HSEsol run on monoclinic AgCd2AlS4 (No. 5) finished: computed energy band gap = 2.3 eV
DFT-r2SCAN run on Nd3CdO (Pm-3m) finished: theoretical density = 7.59 g/cm³, E_hull (compound itself excluded from the hull) = -57 meV per atom, density of states at the Fermi level = 0.53 per eV per atom